We ran r2SCAN+U shifted to the HSE06 gap on monoclinic FeP₂O₇ in C2/m and found that its refractive index in the long-wavelength limit is 1.79, its electronic contribution to the dielectric constant is 3.19, its 589 nm refractive index is 2.05, its Δn(λ → ∞) is 0.224, its optical birefringence at 589 nm is 0.700 and its direct optical absorption onset E_onset at 1 μm⁻¹ is 2.10 eV.
We ran r2SCAN on tetragonal CaZn₄Sn₃ in P4/mmm and found that its ρλ product along the least favorable axis is 27.6 ×10⁻¹⁶ Ω m².
We ran r2SCAN+U on monoclinic Sr₂Mn(CO₃)F₅ in P2₁/c and found that its E_hull is 10 meV per atom and its ρ is 3.96 g/cm³.
When CGeSi4 in P3m1 is calculated with PBEsol, the elastic stiffness c44 is 57.95 GPa, the VRH Poisson's ratio is 0.259, the empirical Vickers hardness estimate is 8.680 GPa, the longitudinal sound velocity v_l (polycrystalline) is 7.442 km s⁻¹, the transverse sound velocity v_t of the polycrystalline aggregate is 4.247 km s⁻¹ and the Debye characteristic temperature from elastic data is 545.3 K.
When orthorhombic NHS₇ in Pnma is calculated with r2SCAN+rVV10, the E_hull is 103 meV per atom, the atomization energy per atom is 3.15 eV per atom and the ρ is 2.05 g/cm³. Experiment gives NHS7 (Pnma) a density of 2.01 g/cm³ (orthorhombic, 293 K).
When tetragonal SrRhPdGa₂ in P4/nmm is calculated with r2SCAN, the mean Bader charge on strontium atoms is 1.41 e, the mean Bader charge on rhodium atoms is -1.11 e, the mean Bader charge on palladium atoms is -0.74 e and the mean Bader charge on gallium atoms is 0.22 e.
We ran HSE06 on orthorhombic ZrGeO₄ in Cmmm ((001) plane strained biaxially by -0.75%) and found that its theoretical direct gap E_g,dir is 3.163 eV, its elastic strain energy is 1.681 meV per atom and its mean biaxial stress (tension positive) is -3.042 GPa.
When a random alloy of V₃Si₀.₂₅Ga₀.₇₅ in Pm3̄n is calculated with r2SCAN, the average V–Si bond length is 2.62 Å and the average V–Ga bond length is 2.68 Å.
We ran r2SCAN+rVV10 on orthorhombic WBi in Pnma and found that its atomic volume is 22.1 Å^3/atom.
When tetragonal Ba₂Zn₂AsSbF₂ in P4mm is calculated with LDA (remark: without LO-TO splitting), the top zone-centre optical mode is 276 cm⁻¹.
We ran r2SCAN on BaPbNCl in Pmm2 (at 1.5 GPa) and found that its theoretical band-gap energy is 0.00 eV.
When tetragonal La₆InAl in P4/mmm is calculated with r2SCAN, the imaginary part of the interband dielectric function at 3 eV is 8.7 and the imaginary part of the interband dielectric function at 5 eV is 6.9.
We ran r2SCAN on hexagonal La₂ZnAl₃ in P6₃/mmc and found that its imaginary part of the interband dielectric function at 0.5 eV is 118, its imaginary part of the interband dielectric function at 0.75 eV is 53, its imaginary part of the interband dielectric function at 1 eV is 31, its imaginary part of the interband dielectric function at 1.25 eV is 39, its imaginary part of the interband dielectric function at 1.5 eV is 28 and its imaginary part of the interband dielectric function at 2 eV is 28.
We ran r2SCAN on AuGaTeSe in I212121 and found that its ρ is 7.188 g/cm³, its average nearest-neighbor distance is 2.557 Å, its a is 6.071 Å, its b-axis length is 6.170 Å, its cell parameter along the c axis is 11.68 Å and its average distance from Te to its 4 nearest neighbors is 2.656 Å.
When MnAsO4 in Pnma is calculated with r2SCAN+U, the E_hull is 36 meV per atom and the ρ is 4.27 g/cm³.
When the (110) surface of NiAu5In4 in C2/m (11.8 Å film) is calculated with HISS, the mean density of states in a window of roughly ±0.2 eV centred on E_F is 0.331 states/eV per atom.
We ran PET-OMat-S (machine-learned potential) on trigonal Hf₂Nb₃MoC₄ in P3m1 (remark: without LO-TO splitting) and found that its top zone-centre optical mode is 631 cm⁻¹.
We ran r2SCAN on rhombohedral CmZnPO in R3̄m and found that its magnitude of the Cm spin magnetic moment with spin-orbit coupling is 6.17 Bohr magnetons.
When tetragonal CdZnTe₂(100) [zincblende (110)] covered by orthorhombic Sb₂S₃(100) is calculated with r2SCAN+rVV10 with HSE06 band edges, the valence band offset of Sb₂S₃ with respect to CdZnTe₂ is -0.68 eV and the conduction band offset of Sb₂S₃ with respect to CdZnTe₂ is -0.43 eV.
When hexagonal NbMo₂Se₄Te₂ in P6̄m2 is calculated with PBEsol+DMFT, the largest long-lived d-shell local moment in the paramagnetic state is 0.274 Bohr magnetons, the instantaneous d-shell moment (maximum over sites) is 1.767 Bohr magnetons and the quasiparticle mass enhancement is 1.125.
When Co in R-3m is calculated with PBEsol, the mean density of states in a window of roughly ±0.2 eV centred on E_F is 0.938 states/eV per atom, the mean Fermi speed is 3.326 10⁵ m/s, the spin polarisation in the vicinity of the Fermi level is -66.36 %, the arithmetic mean of the Voigt and Reuss shear moduli is 113.3 GPa, the Young's modulus E in the Hill approximation is 294.6 GPa and the elastic stiffness c11 is 405.9 GPa. In experiments on Co (P63/mmc), the shear modulus is 75 GPa. In experiments on Co (hcp, P63/mmc), the Young's modulus is 206 GPa.
We ran r2SCAN with HSE06 band edges on Fe on Sc's site in rock-salt ScN in Fm-3m (in the growth that favours it most) and found that its formation energy (E_F = E_g/2) is 1.57 eV.
We ran r2SCAN+rVV10 on P-3m1 La2O3(0001) on Fd-3m C(111) and found that its shortest interatomic distance across the interface is 1.42 Å.
When rhombohedral NiPd₂Pt₂ in R3̄m is calculated with r2SCAN, the magnetic moment per atom is 0.47 μ_B/atom.
When orthorhombic Mn₃Pt₅ in Cmmm is calculated with r2SCAN, the magnetic moment per atom is 0.54 μ_B/atom.
When monoclinic CuNi₂Se₃ in P2₁/m is calculated with r2SCAN+rVV10, the density of states at the Fermi energy is 0.66 per eV per atom.
We ran r2SCAN+rVV10 on cubic antiperovskite Ca₃SbN and found that its E_f is -1.33 eV per atom.
When MgLa2 in Cmcm (+1% biaxial strain in the (001) plane) is calculated with PBEsol, the mean density of states in a window of roughly ±0.2 eV centred on E_F is 1.149 states/eV per atom, the elastic strain energy is 1.361 meV per atom and the mean biaxial stress (tension positive) is 0.611 GPa.
When tetragonal Ti₂VPd in P4₂/mmc is calculated with r2SCAN, the ρ is 6.85 g/cm³, the ΔE vs. competing phases is 66 meV per atom, the atomization energy per atom is 4.82 eV per atom and the total DOS at the Fermi energy is 1.09 per eV per atom.
When LaYPd3 in Cmcm is calculated with r2SCAN, the ρλ product along the least favorable axis is 31.6 ×10⁻¹⁶ Ω m².
We ran r2SCAN on hexagonal K₇Na₂LiTe in P6̄m2 and found that its shear elastic modulus is 2 GPa and its Young's modulus is 4 GPa.
When monoclinic Rb₃AcPu₂Te₆ in C2/m is calculated with r2SCAN+rVV10, the mean Bader charge on rubidium atoms is 0.78 e, the mean Bader charge on actinium atoms is 1.91 e, the mean Bader charge on plutonium atoms is 1.64 e and the mean Bader charge on tellurium atoms is -1.26 e.